Computed values

According to r2SCAN+rVV10, C₁₈H₉F₄NO₂ in P-1 has an energy above hull of 424 meV/atom, a cohesive energy of 5.33 eV/atom and a density of 1.68 g/cm³.
According to DFT (r2SCAN), Li₂NpSe₃ (lithium neptunium selenide) in Cmmm has an energy above hull of 14 meV/atom, a cohesive energy of 4.07 eV/atom, a density of 5.46 g/cm³ and a formation energy with spin-orbit coupling of -1.544 eV/atom.
According to DFT (r2SCAN), CuInSeS in Cc has an energy above hull of 2 meV/atom, a cohesive energy of 3.54 eV/atom and a density of 5.26 g/cm³.
According to DFT (r2SCAN), CsRbNbF₆ (cesium rubidium niobium fluoride) in P-31c has an energy above hull of 41 meV/atom, a cohesive energy of 4.69 eV/atom and a density of 3.72 g/cm³.